CsCoSe2 in Immm, no. 71 by r2SCAN+rVV10 => largest atomic moment 2.26 μB, magnetisation 0.00 T, lead of parallel spins over the best other order -45 meV per magnetic atom
MnF4 in P-1, no. 2 by r2SCAN+U (remark: the magnetic order is undecided) => largest atomic moment 2.35 μB, magnetisation 0.00 T, lead of parallel spins over the best other order -4 meV per magnetic atom
Cs2TlMoF6 in Fm-3m, no. 225 by r2SCAN+U => largest atomic moment 1.75 μB, magnetisation 0.17 T, lead of parallel spins over the best other order 0.0 meV per magnetic atom
GdFe3B2 in P6/mmm, no. 191 by r²SCAN => largest atomic moment 7.31 μB, magnetisation 0.35 T, size of the spin polarisation at Fermi level 55 %, lead of parallel spins over the best other order -104 meV per magnetic atom